DFT results

With DFT (r2SCAN), we obtain for Bi2AuTm3La3 (space group P-62m, no. 189) a density of 9.27 g/cm³, an energy above competing phases of 48 meV/atom and a states at Fermi level of 0.82 per eV per atom.